Conduction electrons in K₃VO(CO₃)(O₂)₂ in Cm was studied in r2SCAN + spin-orbit coupling (remark: The electrons are so heavy that they may hop rather than move in bands, which the calculation assumes), where its Seebeck coefficient S at T = 600 K and doping concentration 1e+18 cm⁻³ equals -780 μV K⁻¹, its Seebeck coefficient S at T = 600 K and doping concentration 1e+19 cm⁻³ equals -582 μV K⁻¹, its Seebeck coefficient S at T = 600 K and doping concentration 1e+20 cm⁻³ equals -382 μV K⁻¹ and its Seebeck coefficient S at T = 600 K and doping concentration 1e+21 cm⁻³ equals -178 μV K⁻¹. Within HSE06 + spin-orbit coupling, electrons in NbSiAs in P4/nmm is found to have a Seebeck coefficient S at T = 600 K and doping concentration 1e+18 cm⁻³ of -10 μV K⁻¹, a Seebeck coefficient S at T = 600 K and doping concentration 1e+19 cm⁻³ of -10 μV K⁻¹, a Seebeck coefficient S at T = 600 K and doping concentration 1e+20 cm⁻³ of -14 μV K⁻¹ and a Seebeck coefficient S at T = 600 K and doping concentration 1e+21 cm⁻³ of -37 μV K⁻¹. Holes in Cu2CdGeSe4 in Pc was studied in r2SCAN + spin-orbit coupling (remark: The undoped crystal's own electrons and holes change the coefficient by 10 μV/K or more up to 10¹⁸ per cm³ at 300 K, up to 10¹⁹ at 600 K and up to 10²⁰ at 900 K, and the second set's often at heavier doping and lower temperature too. Those values, of which some even have their sign reversed, hang on the gap, and on giving electrons and holes the same relaxation time. r2SCAN usually makes a gap too narrow. HSE06 gives these bands a gap of 0.85 eV), where its Seebeck coefficient S at T = 600 K and doping concentration 1e+18 cm⁻³ equals -127 μV K⁻¹, its Seebeck coefficient S at T = 600 K and doping concentration 1e+19 cm⁻³ equals 203 μV K⁻¹, its Seebeck coefficient S at T = 600 K and doping concentration 1e+20 cm⁻³ equals 237 μV K⁻¹ and its Seebeck coefficient S at T = 600 K and doping concentration 1e+21 cm⁻³ equals 100 μV K⁻¹. Holes in BaGa2O4 in Cmc21 was studied in HSE06 + spin-orbit coupling (remark: The holes are so heavy that they may hop rather than move in bands, which the calculation assumes), where its Seebeck coefficient S at T = 600 K and doping concentration 1e+18 cm⁻³ equals 838 μV K⁻¹, its Seebeck coefficient S at T = 600 K and doping concentration 1e+19 cm⁻³ equals 639 μV K⁻¹, its Seebeck coefficient S at T = 600 K and doping concentration 1e+20 cm⁻³ equals 441 μV K⁻¹ and its Seebeck coefficient S at T = 600 K and doping concentration 1e+21 cm⁻³ equals 242 μV K⁻¹. Conduction electrons in Ga₄Se₃S in P6₃mc was studied in r2SCAN + spin-orbit coupling, where its Seebeck coefficient S at T = 600 K and doping concentration 1e+18 cm⁻³ equals -617 μV K⁻¹, its Seebeck coefficient S at T = 600 K and doping concentration 1e+19 cm⁻³ equals -420 μV K⁻¹, its Seebeck coefficient S at T = 600 K and doping concentration 1e+20 cm⁻³ equals -231 μV K⁻¹ and its Seebeck coefficient S at T = 600 K and doping concentration 1e+21 cm⁻³ equals -89 μV K⁻¹. Within r2SCAN + spin-orbit coupling, conduction electrons in BiGaTeO₆ in P312 is found to have a Seebeck coefficient S at T = 600 K and doping concentration 1e+18 cm⁻³ of -566 μV K⁻¹, a Seebeck coefficient S at T = 600 K and doping concentration 1e+19 cm⁻³ of -370 μV K⁻¹, a Seebeck coefficient S at T = 600 K and doping concentration 1e+20 cm⁻³ of -192 μV K⁻¹ and a Seebeck coefficient S at T = 600 K and doping concentration 1e+21 cm⁻³ of -70 μV K⁻¹. Conduction electrons in vanadyl arsenate (VO(AsO₄)) in Pnma was studied in r2SCAN + spin-orbit coupling (remark: The electrons are so heavy that they may hop rather than move in bands, which the calculation assumes), where its Seebeck coefficient S at T = 600 K and doping concentration 1e+18 cm⁻³ equals -777 μV K⁻¹, its Seebeck coefficient S at T = 600 K and doping concentration 1e+19 cm⁻³ equals -579 μV K⁻¹, its Seebeck coefficient S at T = 600 K and doping concentration 1e+20 cm⁻³ equals -380 μV K⁻¹ and its Seebeck coefficient S at T = 600 K and doping concentration 1e+21 cm⁻³ equals -180 μV K⁻¹. Within r2SCAN + spin-orbit coupling, conduction electrons in SrNb₄O₁₁ in P6₃22 is found to have a Seebeck coefficient S at T = 600 K and doping concentration 1e+18 cm⁻³ of -783 μV K⁻¹, a Seebeck coefficient S at T = 600 K and doping concentration 1e+19 cm⁻³ of -584 μV K⁻¹, a Seebeck coefficient S at T = 600 K and doping concentration 1e+20 cm⁻³ of -387 μV K⁻¹ and a Seebeck coefficient S at T = 600 K and doping concentration 1e+21 cm⁻³ of -196 μV K⁻¹. P-type conduction in Cd₂Sn₂Sb₃P in C2 was studied in r2SCAN + spin-orbit coupling (remark: The undoped crystal's own electrons and holes change the coefficient by 10 μV/K or more up to 10¹⁸ per cm³ at 300 K, up to 10¹⁹ at 600 K and up to 10²⁰ at 900 K, and the second set's often at heavier doping and lower temperature too. Those values, of which some even have their sign reversed, hang on the gap, and on giving electrons and holes the same relaxation time. r2SCAN usually makes a gap too narrow. HSE06 gives these bands a gap of 0.26 eV), where its Seebeck coefficient S at T = 600 K and doping concentration 1e+21 cm⁻³ equals 62 μV K⁻¹. Within HSE06 + spin-orbit coupling, holes in Y3BiO3 in C2/m is found to have a Seebeck coefficient S at T = 600 K and doping concentration 1e+18 cm⁻³ of 579 μV K⁻¹, a Seebeck coefficient S at T = 600 K and doping concentration 1e+19 cm⁻³ of 404 μV K⁻¹, a Seebeck coefficient S at T = 600 K and doping concentration 1e+20 cm⁻³ of 210 μV K⁻¹ and a Seebeck coefficient S at T = 600 K and doping concentration 1e+21 cm⁻³ of 51 μV K⁻¹. Electrons in TlAgI2 in I4/mcm was studied in HSE06 + spin-orbit coupling, where its Seebeck coefficient S at T = 600 K and doping concentration 1e+18 cm⁻³ equals -494 μV K⁻¹, its Seebeck coefficient S at T = 600 K and doping concentration 1e+19 cm⁻³ equals -299 μV K⁻¹ and its Seebeck coefficient S at T = 600 K and doping concentration 1e+20 cm⁻³ equals -126 μV K⁻¹. Within r2SCAN + spin-orbit coupling, p-type conduction in BaCaMgBi₂ in Cmc2₁ (remark: The undoped crystal's own electrons and holes change the coefficient by 10 μV/K or more up to 10¹⁸ per cm³ at 300 K, up to 10¹⁹ at 600 K and up to 10²⁰ at 900 K, and the second set's often at heavier doping and lower temperature too. Those values, of which some even have their sign reversed, hang on the gap, and on giving electrons and holes the same relaxation time. r2SCAN usually makes a gap too narrow. HSE06 gives these bands a gap of 0.11 eV) is found to have a Seebeck coefficient S at T = 600 K and doping concentration 1e+19 cm⁻³ of 113 μV K⁻¹ and a Seebeck coefficient S at T = 600 K and doping concentration 1e+20 cm⁻³ of 94 μV K⁻¹. Conduction electrons in Ca₂OTe in P4/nmm was studied in HSE06 + spin-orbit coupling, where its Seebeck coefficient S at T = 600 K and doping concentration 1e+18 cm⁻³ equals -475 μV K⁻¹, its Seebeck coefficient S at T = 600 K and doping concentration 1e+19 cm⁻³ equals -280 μV K⁻¹ and its Seebeck coefficient S at T = 600 K and doping concentration 1e+20 cm⁻³ equals -112 μV K⁻¹. Within r2SCAN + spin-orbit coupling, p-type conduction in CuGaTeSe in Cc (remark: The undoped crystal's own electrons and holes change the coefficient by 10 μV/K or more up to 10¹⁹ per cm³ at 900 K, and the second set's often at heavier doping and lower temperature too. Those values hang on the gap, and on giving electrons and holes the same relaxation time. r2SCAN usually makes a gap too narrow. HSE06 gives these bands a gap of 1.26 eV) is found to have a Seebeck coefficient S at T = 600 K and doping concentration 1e+18 cm⁻³ of 566 μV K⁻¹, a Seebeck coefficient S at T = 600 K and doping concentration 1e+19 cm⁻³ of 377 μV K⁻¹, a Seebeck coefficient S at T = 600 K and doping concentration 1e+20 cm⁻³ of 204 μV K⁻¹ and a Seebeck coefficient S at T = 600 K and doping concentration 1e+21 cm⁻³ of 92 μV K⁻¹. Electrons in Bi2O3 in P21/c was studied in r2SCAN + spin-orbit coupling, where its Seebeck coefficient S at T = 600 K and doping concentration 1e+18 cm⁻³ equals -706 μV K⁻¹, its Seebeck coefficient S at T = 600 K and doping concentration 1e+19 cm⁻³ equals -508 μV K⁻¹, its Seebeck coefficient S at T = 600 K and doping concentration 1e+20 cm⁻³ equals -310 μV K⁻¹ and its Seebeck coefficient S at T = 600 K and doping concentration 1e+21 cm⁻³ equals -119 μV K⁻¹. Within HSE06 + spin-orbit coupling, p-type conduction in hexagonal GST-225 in P-3m1 is found to have a Seebeck coefficient S at T = 600 K and doping concentration 1e+18 cm⁻³ of 273 μV K⁻¹, a Seebeck coefficient S at T = 600 K and doping concentration 1e+19 cm⁻³ of 300 μV K⁻¹ and a Seebeck coefficient S at T = 600 K and doping concentration 1e+20 cm⁻³ of 178 μV K⁻¹. Within HSE06 + spin-orbit coupling, conduction electrons in Sc₂Rh₅GeB₂ in P4/mbm is found to have a Seebeck coefficient S at T = 600 K and doping concentration 1e+18 cm⁻³ of -21 μV K⁻¹, a Seebeck coefficient S at T = 600 K and doping concentration 1e+19 cm⁻³ of -21 μV K⁻¹, a Seebeck coefficient S at T = 600 K and doping concentration 1e+20 cm⁻³ of -21 μV K⁻¹ and a Seebeck coefficient S at T = 600 K and doping concentration 1e+21 cm⁻³ of -18 μV K⁻¹. Within r2SCAN + spin-orbit coupling, p-type conduction in Mg₂HgZnSe₄ in I-42m is found to have a Seebeck coefficient S at T = 600 K and doping concentration 1e+18 cm⁻³ of 652 μV K⁻¹, a Seebeck coefficient S at T = 600 K and doping concentration 1e+19 cm⁻³ of 455 μV K⁻¹, a Seebeck coefficient S at T = 600 K and doping concentration 1e+20 cm⁻³ of 264 μV K⁻¹ and a Seebeck coefficient S at T = 600 K and doping concentration 1e+21 cm⁻³ of 115 μV K⁻¹. Electrons in Cd4ZnO5 in I4 was studied in r2SCAN + spin-orbit coupling (remark: The undoped crystal's own electrons and holes change the coefficient by 10 μV/K or more up to 10¹⁸ per cm³ at 300 K, up to 10¹⁹ at 600 K and up to 10¹⁹ at 900 K, and the second set's often at heavier doping and lower temperature too. Those values hang on the gap, and on giving electrons and holes the same relaxation time. r2SCAN usually makes a gap too narrow. HSE06 gives these bands a gap of 1.05 eV), where its Seebeck coefficient S at T = 600 K and doping concentration 1e+18 cm⁻³ equals -98 μV K⁻¹, its Seebeck coefficient S at T = 600 K and doping concentration 1e+19 cm⁻³ equals -122 μV K⁻¹ and its Seebeck coefficient S at T = 600 K and doping concentration 1e+20 cm⁻³ equals -50 μV K⁻¹. Within r2SCAN + spin-orbit coupling, conduction electrons in monoclinic Ba₂BiSbO₆ is found to have a Seebeck coefficient S at T = 600 K and doping concentration 1e+18 cm⁻³ of -570 μV K⁻¹, a Seebeck coefficient S at T = 600 K and doping concentration 1e+19 cm⁻³ of -374 μV K⁻¹, a Seebeck coefficient S at T = 600 K and doping concentration 1e+20 cm⁻³ of -199 μV K⁻¹ and a Seebeck coefficient S at T = 600 K and doping concentration 1e+21 cm⁻³ of -76 μV K⁻¹. Conduction electrons in Ta₃SBr₇ in Cm was studied in r2SCAN + spin-orbit coupling (remark: The undoped crystal's own electrons and holes change the coefficient by 10 μV/K or more up to 10¹⁹ per cm³ at 900 K, and the second set's often at heavier doping and lower temperature too. Those values hang on the gap, and on giving electrons and holes the same relaxation time. r2SCAN usually makes a gap too narrow. HSE06 gives these bands a gap of 1.58 eV), where its Seebeck coefficient S at T = 600 K and doping concentration 1e+18 cm⁻³ equals -735 μV K⁻¹, its Seebeck coefficient S at T = 600 K and doping concentration 1e+19 cm⁻³ equals -542 μV K⁻¹, its Seebeck coefficient S at T = 600 K and doping concentration 1e+20 cm⁻³ equals -344 μV K⁻¹ and its Seebeck coefficient S at T = 600 K and doping concentration 1e+21 cm⁻³ equals -146 μV K⁻¹. P-type conduction in diindium pentatelluride (In₂Te₅) in C2/m was studied in r2SCAN + spin-orbit coupling (remark: The undoped crystal's own electrons and holes change the coefficient by 10 μV/K or more up to 10¹⁹ per cm³ at 900 K, and the second set's often at heavier doping and lower temperature too. Those values hang on the gap, and on giving electrons and holes the same relaxation time. r2SCAN usually makes a gap too narrow), where its Seebeck coefficient S at T = 600 K and doping concentration 1e+18 cm⁻³ equals 643 μV K⁻¹, its Seebeck coefficient S at T = 600 K and doping concentration 1e+19 cm⁻³ equals 447 μV K⁻¹, its Seebeck coefficient S at T = 600 K and doping concentration 1e+20 cm⁻³ equals 256 μV K⁻¹ and its Seebeck coefficient S at T = 600 K and doping concentration 1e+21 cm⁻³ equals 98 μV K⁻¹. P-type conduction in LiNO₃·3H₂O in Cmcm was studied in r2SCAN + spin-orbit coupling (remark: The holes are so heavy that they may hop rather than move in bands, which the calculation assumes), where its Seebeck coefficient S at T = 600 K and doping concentration 1e+18 cm⁻³ equals 812 μV K⁻¹, its Seebeck coefficient S at T = 600 K and doping concentration 1e+19 cm⁻³ equals 614 μV K⁻¹, its Seebeck coefficient S at T = 600 K and doping concentration 1e+20 cm⁻³ equals 416 μV K⁻¹ and its Seebeck coefficient S at T = 600 K and doping concentration 1e+21 cm⁻³ equals 214 μV K⁻¹. Electrons in CaGe2O5 in Pbam was studied in r2SCAN + spin-orbit coupling, where its Seebeck coefficient S at T = 600 K and doping concentration 1e+18 cm⁻³ equals -441 μV K⁻¹, its Seebeck coefficient S at T = 600 K and doping concentration 1e+19 cm⁻³ equals -248 μV K⁻¹ and its Seebeck coefficient S at T = 600 K and doping concentration 1e+20 cm⁻³ equals -90 μV K⁻¹. P-type conduction in Ba₆Te₅Se in C2/m was studied in r2SCAN + spin-orbit coupling, where its Seebeck coefficient S at T = 600 K and doping concentration 1e+18 cm⁻³ equals 595 μV K⁻¹, its Seebeck coefficient S at T = 600 K and doping concentration 1e+19 cm⁻³ equals 398 μV K⁻¹, its Seebeck coefficient S at T = 600 K and doping concentration 1e+20 cm⁻³ equals 211 μV K⁻¹ and its Seebeck coefficient S at T = 600 K and doping concentration 1e+21 cm⁻³ equals 80 μV K⁻¹. P-type conduction in LiLa₄AuO₈ in Cmmm was studied in r2SCAN + spin-orbit coupling, where its Seebeck coefficient S at T = 600 K and doping concentration 1e+18 cm⁻³ equals 768 μV K⁻¹, its Seebeck coefficient S at T = 600 K and doping concentration 1e+19 cm⁻³ equals 570 μV K⁻¹, its Seebeck coefficient S at T = 600 K and doping concentration 1e+20 cm⁻³ equals 371 μV K⁻¹ and its Seebeck coefficient S at T = 600 K and doping concentration 1e+21 cm⁻³ equals 175 μV K⁻¹. Within r2SCAN + spin-orbit coupling, p-type conduction in Y₂MgGe₂ in P4/mbm (remark: The undoped crystal's own electrons and holes change the coefficient by 10 μV/K or more up to 10²¹ per cm³ at 300 K, up to 10²¹ at 600 K and up to 10²¹ at 900 K, and the second set's often at heavier doping and lower temperature too. Those values hang on the overlap, and on giving electrons and holes the same relaxation time. r2SCAN can close a real gap. HSE06 gives these bands no gap) is found to have a Seebeck coefficient S at T = 600 K and doping concentration 1e+18 cm⁻³ of 4 μV K⁻¹, a Seebeck coefficient S at T = 600 K and doping concentration 1e+19 cm⁻³ of 4 μV K⁻¹, a Seebeck coefficient S at T = 600 K and doping concentration 1e+20 cm⁻³ of 4 μV K⁻¹ and a Seebeck coefficient S at T = 600 K and doping concentration 1e+21 cm⁻³ of 3 μV K⁻¹. Within r2SCAN + spin-orbit coupling, p-type conduction in ZnAl₁₀O₁₆ in R3m (remark: The holes are so heavy that they may hop rather than move in bands, which the calculation assumes) is found to have a Seebeck coefficient S at T = 600 K and doping concentration 1e+18 cm⁻³ of 811 μV K⁻¹, a Seebeck coefficient S at T = 600 K and doping concentration 1e+19 cm⁻³ of 613 μV K⁻¹, a Seebeck coefficient S at T = 600 K and doping concentration 1e+20 cm⁻³ of 414 μV K⁻¹ and a Seebeck coefficient S at T = 600 K and doping concentration 1e+21 cm⁻³ of 215 μV K⁻¹. P-type conduction in Ag₂MgScF₇ in Imm2 was studied in r2SCAN + spin-orbit coupling (remark: The holes are so heavy that they may hop rather than move in bands, which the calculation assumes), where its Seebeck coefficient S at T = 600 K and doping concentration 1e+18 cm⁻³ equals 817 μV K⁻¹, its Seebeck coefficient S at T = 600 K and doping concentration 1e+19 cm⁻³ equals 618 μV K⁻¹, its Seebeck coefficient S at T = 600 K and doping concentration 1e+20 cm⁻³ equals 419 μV K⁻¹ and its Seebeck coefficient S at T = 600 K and doping concentration 1e+21 cm⁻³ equals 217 μV K⁻¹. Electrons in Y3IrO6 in R-3 was studied in r2SCAN + spin-orbit coupling (remark: The electrons are so heavy that they may hop rather than move in bands, which the calculation assumes), where its Seebeck coefficient S at T = 600 K and doping concentration 1e+18 cm⁻³ equals -808 μV K⁻¹, its Seebeck coefficient S at T = 600 K and doping concentration 1e+19 cm⁻³ equals -610 μV K⁻¹, its Seebeck coefficient S at T = 600 K and doping concentration 1e+20 cm⁻³ equals -411 μV K⁻¹ and its Seebeck coefficient S at T = 600 K and doping concentration 1e+21 cm⁻³ equals -211 μV K⁻¹. Within r2SCAN + spin-orbit coupling, conduction electrons in Sr₄Al₆CrO₁₆ in I-4m2 (remark: The electrons are so heavy that they may hop rather than move in bands, which the calculation assumes) is found to have a Seebeck coefficient S at T = 600 K and doping concentration 1e+18 cm⁻³ of -727 μV K⁻¹, a Seebeck coefficient S at T = 600 K and doping concentration 1e+19 cm⁻³ of -528 μV K⁻¹, a Seebeck coefficient S at T = 600 K and doping concentration 1e+20 cm⁻³ of -329 μV K⁻¹ and a Seebeck coefficient S at T = 600 K and doping concentration 1e+21 cm⁻³ of -121 μV K⁻¹. P-type conduction in Ba₂Cu₂HfS₅ in C2/m was studied in r2SCAN + spin-orbit coupling (remark: The undoped crystal's own electrons and holes change the coefficient by 10 μV/K or more up to 10¹⁹ per cm³ at 600 K and up to 10²⁰ at 900 K, and the second set's often at heavier doping and lower temperature too. Those values, of which some even have their sign reversed, hang on the gap, and on giving electrons and holes the same relaxation time. r2SCAN usually makes a gap too narrow. HSE06 gives these bands a gap of 1.07 eV), where its Seebeck coefficient S at T = 600 K and doping concentration 1e+18 cm⁻³ equals 61 μV K⁻¹, its Seebeck coefficient S at T = 600 K and doping concentration 1e+19 cm⁻³ equals 372 μV K⁻¹, its Seebeck coefficient S at T = 600 K and doping concentration 1e+20 cm⁻³ equals 219 μV K⁻¹ and its Seebeck coefficient S at T = 600 K and doping concentration 1e+21 cm⁻³ equals 106 μV K⁻¹.